Calculated properties

DFT (PBEsol) run on Zr8N5 (P-4m2), dilute Bi solute finished: enthalpy of solution of Bi substituting for Zr = 3.10 eV, E_sol(Bi_Zr) at the solubility limit = 3.95 eV, misfit volume of substitutional bismuth on the zirconium sublattice = 6.3 Å³